Task: estimate the DFT-PBEsol result for MgZr3Ir2NiAl2 (space group Amm2, no. 38).
Answer: unit cell volume (18 atoms) 304.4 Å³ and volume per atom 16.91 Å³

Q: What does DFT-r2SCAN give for B1 InSe?
A: The unit cell volume is 201.4 Å³ and the number of atoms in the cell is 8.

Q: What does DFT-PBEsol give for Zn2ZrGe2 (space group Cmcm, no. 63)?
A: The unit cell volume is 323.1 Å³ and the number of atoms in the cell is 20.

Q: What does PET-OMAD-S (machine-learned potential) give for CaMgZnGe2 (space group F222, no. 22)?
A: The unit cell volume is 402.4 Å³ and the number of atoms in the cell is 20.

Q: What does DFT-PBEsol give for KRb3Pd2H4 (space group Amm2, no. 38)?
A: The unit cell volume (20 atoms) is 443.8 Å³.

Task: estimate the rVV10 result for Bi3SbSeTe5 (space group Cm, no. 8).
Answer: unit cell volume (20 atoms) 693.8 Å³

Task: estimate the DFT-PBEsol result for MoIrZn (space group P4mm).
Answer: unit cell volume (Z = 2) 85.22 Å³

Q: What does PET-OMAD-S+D3(BJ) (machine-learned potential) give for AlBNAs (space group P-6m2)?
A: The unit cell volume is 58.93 Å³, the number of formula units Z is 1 and the volume per atom is 14.73 Å³.

Q: What does SevenNet-l3i5 (machine-learned potential) give for Sr2RhZn (space group Amm2, no. 38)?
A: The unit cell volume is 223.7 Å³ and the number of atoms in the cell is 8.

Task: estimate the DFT-r2SCAN result for Mg2NiB2 (space group P4/mbm, no. 127).
Answer: unit cell volume 111.7 Å³, number of formula units Z 2 and volume per atom 11.17 Å³

Task: estimate the PET-MAD-S 1.6 (machine-learned potential) result for HfZrO4 (space group Cmmm, no. 65).
Answer: unit cell volume (12 atoms) 152.4 Å³ and volume per atom 12.70 Å³

Task: estimate the DFT (LDA) result for As4S3O (space group P1, no. 1).
Answer: unit cell volume 159.4 Å³, number of formula units Z 1 and volume per atom 19.93 Å³

Q: What does PET-OMat-S (machine-learned potential) give for NiFe (space group R-3m, no. 166)?
A: The unit cell volume (hexagonal axes, 6 atoms) is 67.31 Å³.

Q: What does DFT-r2SCAN give for Ca2SeTe (space group P-6m2, no. 187)?
A: The unit cell volume is 144.1 Å³ and the number of formula units Z is 1.

Task: estimate the SevenNet-0 (machine-learned potential) result for LaSeO3F (space group P-1, no. 2).
Answer: unit cell volume 238.9 Å³, number of atoms in the cell 12 and volume per atom 19.91 Å³

Q: What does DFT-HSE06 give for SrIn2O4 (space group P21/m, no. 11)?
A: The unit cell volume (14 atoms) is 205.7 Å³ and the volume per atom is 14.70 Å³.

Q: What does DFT-PBEsol give for MnRh2Se4 (space group C2/m)?
A: The unit cell volume (14 atoms) is 258.4 Å³ and the volume per atom is 18.46 Å³.

Q: What does SCAN give for orthorhombic BaTiO3?
A: The unit cell volume is 129.0 Å³ and the number of atoms in the cell is 10.

Task: estimate the DFT-r2SCAN result for PuFeH5 (space group Immm, no. 71).
Answer: unit cell volume 111.6 Å³ and number of atoms in the cell 14

Task: estimate the PET-OMat-S (machine-learned potential) result for Ir7Rh (space group Fm-3m, no. 225).
Answer: unit cell volume 462.3 Å³, number of atoms in the cell 32 and volume per atom 14.45 Å³

Task: estimate the DFT-r2SCAN result for MgCd2CuO4 (space group Cmmm).
Answer: unit cell volume 188.3 Å³ and number of atoms in the cell 16

Q: What does DFT-PBE give for BiVAl2O6 (space group R3)?
A: The unit cell volume (hexagonal axes) is 317.7 Å³ and the number of atoms in the cell is 30.

Task: estimate the DFT-r2SCAN result for L12 MgAg3.
Answer: unit cell volume (4 atoms) 69.76 Å³

Task: estimate the DFT-PBEsol result for InGa2B3As6 (space group P3m1).
Answer: unit cell volume (12 atoms) 224.5 Å³